First-principles data

## Cd3Zn2Te3Se2 (Cm, monoclinic)
GAM results
cell volume: 653.2 Å³
number of formula units Z: 2

## B2NP (R3m)
PET-MAD-S 1.6 (machine-learned potential) results
cell volume (hexagonal axes): 106.0 Å³
number of atoms in the cell: 12
volume per atom: 8.833 Å³